First-principles data

- Tl2CrO4 (space group P-3m1): PBE unit-cell volume (14 atoms) 274.1 Å³